Calculated properties

* Mg2TiB4O (space group R-3m): DFT (PBE) magnetic moment per formula unit 0.00 μB
* NaIO4 (space group P2/c): DFT (r2SCAN) net moment per formula unit 0.00 μB
* CuCdZnF6 (space group No. 163): DFT (r2SCAN) total magnetic moment 0.00 μB per formula unit
* RbK2AlF6 (space group No. 225): hybrid DFT (HSE06) total spin moment 0.00 μB per formula unit
* YbMg2Sb2 (space group No. 164): DFT (PBE) net magnetic moment 0.00 μB/formula unit
* Cs2CrCl6 (space group P63mc): r2SCAN+U+rVV10 total spin moment 2.00 μB per formula unit
* Bi4InS7 (space group No. 8): r2SCAN+rVV10 net magnetic moment 0.00 μB per formula unit
* Ra5Hg4Sb2 (space group P-3m1): r2SCAN+D4 (remark: the magnetic order is undecided) total spin moment per formula unit 0.64 μB